DFT results

Sr3Te2S [I4/mmm], F on S's site by r²SCAN+rVV10 with HSE06 band edges (remark: further charges may be stable) => ZPL energy for hole capture by the 0 charge state 2.21 eV, reorganization energy for hole capture by the q = 0 defect 0.74 eV, mean energy of the phonons coupled to hole capture by a centre of charge 0 20 meV, S (Huang–Rhys, lower bound) for h⁺ capture at q = 0 37.7, classical nonradiative hole-trapping barrier (defect charge 0 before capture) 0.72 eV, luminescence peak if a centre of charge 0 captures a hole radiatively 1.47 eV
LaPd2Ge2 [I4/mmm] by DFT (r2SCAN) => bare plasma frequency ωpl 5.14 eV, square root of the mean-square Fermi velocity 6.15 ×10⁵ m/s, ρ0λ product 12.3 ×10⁻¹⁶ Ω m², minimum plasma energy ħω_p 4.51 eV, ħω_p (max) 6.21 eV, resistivity × MFP along the best axis 8.83 ×10⁻¹⁶ Ω m²